Computed values

With r2SCAN, we obtain for As1 C1 Hf1 Ti1 (space group P6<sub>3</sub>mc, #186) a shear modulus of 104 GPa, an elastic modulus of 262 GPa, a Poisson ratio of 0.25, a ρ of 8.91 g cm⁻³, a modulus of hydrostatic compression of 175 GPa and an A^U of 0.56.
With r2SCAN, we obtain for B7 Co1 Y3 (space group Cmcm, #63) a volume scaling exponent of the magnetic moment of 5.59 and a modulus of hydrostatic compression of 157 GPa.